DFT results

Q: What does DFT (r2SCAN) give for AgBi(CO3)2 (C2/c)?
A: The electrons per atom (filled shells, Ag 4d) is 9.9, the band centre from the valence band top (filled shells, Ag 4d) is -1.54 eV, the electrons per atom (filled shells, Bi 6s) is 1.9, the band centre from the valence band top (filled shells, Bi 6s) is -8.90 eV, the electrons per atom (filled shells, Bi 6p) is 1.2 and the band centre from the valence band top (filled shells, Bi 6p) is -5.49 eV.

Q: What does DFT (r2SCAN) give for orthorhombic GaV₁₂Ge₃ (Pmmm)?
A: The electrons per atom (filled shells, Ge 4s) is 1.3, the band centre from the Fermi level (filled shells, Ge 4s) is -9.63 eV, the electrons per atom (filled shells, Ge 4p) is 3.3 and the band centre from the Fermi level (filled shells, Ge 4p) is -3.64 eV.

Task: estimate the DFT (r2SCAN) result for trigonal Cu₂ScCaSi₂ (P3̄m1).
Answer: electrons per atom (filled shells, Sc 3d) 2.0, band centre from the Fermi level (filled shells, Sc 3d) -2.52 eV, electrons per atom (filled shells, Cu 3d) 9.7, band centre from the Fermi level (filled shells, Cu 3d) -3.58 eV, electrons per atom (filled shells, Si 3p) 3.7 and band centre from the Fermi level (filled shells, Si 3p) -2.73 eV

Q: What does r²SCAN+rVV10 give for monoclinic UHgRb₂Cl₆ (P2₁/m)?
A: The electrons per atom (filled shells, Rb 4p) is 6.0, the band centre from the valence band top (filled shells, Rb 4p) is -10.79 eV, the electrons per atom (filled shells, Hg 5d) is 10, the band centre from the valence band top (filled shells, Hg 5d) is -5.01 eV, the electrons per atom (filled shells, U 6d) is 2.2 and the electrons per atom (filled shells, U 5f) is 2.8.